r2SCAN+U shifted to the HSE06 gap run on orthorhombic Am₂FeSbO₇ (Imma) finished: calculated absorption onset energy minus bandgap = 0.09 eV, threshold energy for direct absorption of 10 per micrometer = 2.55 eV, direct contribution to the absorption coefficient at 589 nm = 0.00 per μm, photovoltaic efficiency limit of a 0.5 μm film from direct optical transitions = 16.5 %
r2SCAN+rVV10 shifted to the HSE06 gap run on PbIn2ThTe4 (P2/m) finished: calculated absorption onset energy minus bandgap = 0.76 eV, threshold energy for direct absorption of 10 per micrometer = 1.73 eV, direct contribution to the absorption coefficient at 589 nm = 33 per μm, photovoltaic efficiency limit of a 0.5 μm film from direct optical transitions = 11.6 %